compound	method	unit-cell volume (8 atoms) [Å³]
Mo₂AlC MAX phase	MACE-MPA-0 (machine-learned potential)	106.0